Computed values

CsCuF₃ (P4/mbm) was studied in PBEsol+SOC, where its total spin moment per formula unit equals 0.20 μB.
Within DFT (r2SCAN), Ti₃Nb₂Sb (P-3m1) (remark: the magnetic order is undecided) is found to have a magnetic moment of 0.00 μB per formula unit.